DFT results

Li3Mn2TaS6 in C2/m by DFT-r2SCAN -> distance between the nearest tantalum and sulfur atoms 2.46 Å, distance between the nearest manganese and sulfur atoms 2.56 Å, distance between the nearest lithium and sulfur atoms 2.58 Å
Cs2WSCl5 in I4mm by r2SCAN+U+rVV10 -> distance between the nearest tungsten and sulfur atoms 2.15 Å, distance between the nearest tungsten and chlorine atoms 2.41 Å, distance between the nearest cesium and chlorine atoms 3.58 Å
ZrPd2Au in Pmmn by DFT-r2SCAN -> distance between the nearest palladium and gold atoms 2.83 Å, distance between the nearest zirconium and palladium atoms 2.84 Å
CaNi4Ge2 in P42/mnm by DFT-r2SCAN -> distance between the nearest nickel and germanium atoms 2.37 Å, distance between the nearest calcium and germanium atoms 2.84 Å
SrPa2Cl11 in I4/mcm by r2SCAN+rVV10 -> distance between the nearest protactinium and chlorine atoms 2.46 Å, distance between the nearest strontium and chlorine atoms 3.06 Å
Cu3Mg(OH)6Cl2 in P-3m1 by r2SCAN+rVV10 -> distance between the nearest oxygen and hydrogen atoms 0.97 Å, distance between the nearest copper and oxygen atoms 1.97 Å, distance between the nearest magnesium and oxygen atoms 2.09 Å, distance between the nearest hydrogen and chlorine atoms 2.26 Å
Mg2Au8Sn in Immm by DFT-r2SCAN -> distance between the nearest gold and tin atoms 2.71 Å, distance between the nearest magnesium and gold atoms 2.77 Å, closest Au–Au contact distance 2.81 Å
C16H13BrN2O3 in Cc by r2SCAN+rVV10 -> distance between the nearest hydrogen and oxygen atoms 0.97 Å, distance between the nearest hydrogen and nitrogen atoms 1.05 Å, distance between the nearest carbon and hydrogen atoms 1.08 Å, distance between the nearest carbon and oxygen atoms 1.25 Å, distance between the nearest carbon and nitrogen atoms 1.29 Å, closest C–C contact distance 1.36 Å
C16H22Fe3N2O20P4 in P-1 by r2SCAN+rVV10 -> distance between the nearest hydrogen and oxygen atoms 0.96 Å, distance between the nearest nitrogen and hydrogen atoms 1.03 Å, distance between the nearest hydrogen and carbon atoms 1.08 Å, distance between the nearest carbon and oxygen atoms 1.24 Å, closest C–C contact distance 1.38 Å, distance between the nearest phosphorus and oxygen atoms 1.50 Å
Sc2MgPt4Ga in R-3m by DFT-r2SCAN -> distance between the nearest platinum and gallium atoms 2.73 Å, distance between the nearest scandium and platinum atoms 2.74 Å, distance between the nearest magnesium and platinum atoms 2.78 Å
KPdInCl6 in P312 by r2SCAN+rVV10 -> distance between the nearest palladium and chlorine atoms 2.52 Å, distance between the nearest indium and chlorine atoms 2.53 Å, distance between the nearest potassium and chlorine atoms 3.07 Å
Mg8V5O16 in P1 by r2SCAN+U -> distance between the nearest vanadium and oxygen atoms 1.91 Å, distance between the nearest magnesium and oxygen atoms 1.96 Å